r2SCAN meta-GGA predicts that NaTbS₂ (space group #166) has a mean longitudinal polar phonon of 38 meV.

r2SCAN meta-GGA predicts that Sr3Te4O11 (space group P-1) has a mean longitudinal polar phonon of 39 meV.

r2SCAN+rVV10 and r2SCAN gives Sr₂CaBiN (space group #123) a mean longitudinal polar phonon of 32 meV.

r2SCAN meta-GGA gives BaAgScSe₂S (space group #63) a mean longitudinal polar phonon of 21 meV.

r2SCAN+rVV10 and r2SCAN gives half-Heusler LiMgBi (space group F-43m) a mean longitudinal polar phonon of 32 meV.

r2SCAN meta-GGA predicts that LaMgAuP₂ (space group #156) has a mean longitudinal polar phonon of 33 meV.

r2SCAN meta-GGA predicts that CaY4S7 (space group Cm) has a mean longitudinal polar phonon of 30 meV.

r2SCAN meta-GGA predicts that La₂Cu₂O₂TeSe (space group #99) has a mean longitudinal polar phonon of 35 meV.

r2SCAN meta-GGA gives NaPrTiO₄ (space group #129) a mean longitudinal polar phonon of 65 meV.

r2SCAN meta-GGA gives YAgSeS (space group P21) a mean longitudinal polar phonon of 31 meV.

r2SCAN meta-GGA gives RbVO2(SO4) (space group P212121) a mean longitudinal polar phonon of 49 meV.

r2SCAN+rVV10 and r2SCAN predicts that RbPrS2 (space group R-3m) has a mean longitudinal polar phonon of 34 meV.